Calculated properties

cubic intermetallic Ti₃VCo₈Sn₄ (Pm-3m) by GGA-PBEsol → unit cell volume (Z = 1) 214.6 Å³
tetragonal Ti₂InGe (titanium indium germanide) (P4/mmm) by PET-OMAD-S (machine-learned potential) → unit cell volume (Z = 1) 67.03 Å³
monoclinic WVO₄ (tungsten vanadium oxide) (P2₁/c) by GGA-PBE → volume of the unit cell 132.3 Å³, number of atoms in the cell 12, volume per atom 11.02 Å³
hexagonal intermetallic Y₃ZrBi₅ (P6₃/mcm) by r2SCAN+rVV10 → cell volume V 499.7 Å³, number of formula units Z 2, volume per atom 27.76 Å³
rhombohedral Ge₄S₄SeTe₃ (R3m) by GGA-PBEsol → cell volume (hexagonal axes) 837.7 Å³, number of atoms in the cell 36, volume per atom 23.27 Å³
orthorhombic TlPb₂NpCl₈ (thallium lead neptunium chloride) (Pmmm) by r2SCAN+rVV10 → cell volume V 341.8 Å³, number of atoms in the cell 12
tetragonal Zr₃GeO₈ (I-42m) by MS0 → unit cell volume 264.5 Å³, number of formula units Z 2
Cd2SeO (P-4m2) by MACE-MPA-0 (machine-learned potential) → volume of the conventional unit cell (8 atoms) 177.6 Å³
trigonal TiPtS₄ (titanium platinum sulfide) (P-3m1) by r2SCAN+D3(BJ) → unit-cell volume 229.3 Å³, number of atoms in the cell 12
monoclinic In₃AlPNSb₂ (Pm) by r²SCAN → cell volume 199.9 Å³, number of atoms in the cell 8
cubic intermetallic Pd₂MnSn (Fm-3m) by HSE06+D3 → unit cell volume (Z = 4) 252.2 Å³, volume per atom 15.76 Å³
Mn4TiVO8 (P1) by PBE+U → unit-cell volume 336.8 Å³, number of formula units Z 2
chalcopyrite AgGaSe2 (I-42d) by SevenNet-0 (machine-learned potential) → unit cell volume (Z = 4) 413.0 Å³, volume per atom 25.82 Å³
monoclinic Ba₄AuI₂Cl (P2/m) by r2SCAN+rVV10 → conventional cell volume 312.0 Å³, number of atoms in the cell 8
monoclinic AgAuInAlS₂Se₂ (C2) by HSE → unit cell volume (Z = 2) 391.9 Å³
Th2CdZnAs2N2 (P4/nmm) by r2SCAN+rVV10 → volume of the conventional unit cell 310.6 Å³, number of formula units Z 2
monoclinic Al₂O₃ (aluminum oxide) (C2/c) by r²SCAN → cell volume 170.2 Å³, number of formula units Z 4
tetragonal V₄Se₄S₅I₄ (P4/nmm) by r2SCAN+rVV10 → conventional cell volume 956.8 Å³, number of atoms in the cell 34
tetragonal intermetallic Ta₂Ni₂Au (P4/mbm) by EAM (force field) → cell volume (Z = 2) 149.7 Å³
monoclinic ordered LaAs₀.₅Sb₀.₅ (C2/m) by GGA-PBEsol → cell volume V 248.8 Å³, number of atoms in the cell 8
orthorhombic intermetallic W₂Ru₅Ir (Amm2) by optB88-vdW → cell volume (Z = 2) 229.7 Å³
α-Sr₂VO₄ (I4/mmm) by r²SCAN → unit cell volume (Z = 2) 183.8 Å³, volume per atom 13.13 Å³
trigonal Nb₃Mo₃CN₅ (P3m1) by MACE-MPA-0 (machine-learned potential) (remark: doubtful: it relaxed to a cell whose proportions differ from the given one's by over 8%) → volume of the unit cell 129.8 Å³, number of formula units Z 1
rhombohedral CdHgSSe (R3m) by Stillinger-Weber (force field) → unit-cell volume (hexagonal axes, 12 atoms) 317.2 Å³, volume per atom 26.43 Å³
tetragonal intermetallic Hf₈Pd₃Cu (P4/mmm) by r²SCAN → conventional cell volume 229.4 Å³, number of formula units Z 1
monoclinic Na₂TiCrSe₄ (sodium titanium chromium selenide) (P2/m) by r²SCAN → cell volume 169.6 Å³, number of atoms in the cell 8
hexagonal KMg₄AsO₃ (P-6m2) by GGA-PBE → cell volume (Z = 1) 163.3 Å³
tetragonal intermetallic Sc₂RhPt₉ (P4/mmm) by r²SCAN → unit cell volume (12 atoms) 186.5 Å³
tetragonal Ba₂TiRuO₆ (barium titanium ruthenium oxide) (P4/mmm) by MACE-MPA-0 (machine-learned potential) → unit-cell volume 133.2 Å³, number of formula units Z 1
MnO (R3m) by GGA-PBEsol → unit cell volume (hexagonal axes) 72.75 Å³, number of atoms in the cell 6
orthorhombic RbAgH₂Br₄ (I222) by r2SCAN+rVV10 → cell volume V 425.1 Å³, number of atoms in the cell 16
monoclinic MgPd₃B (magnesium palladium boride) (Cc) by r²SCAN → unit-cell volume (20 atoms) 278.6 Å³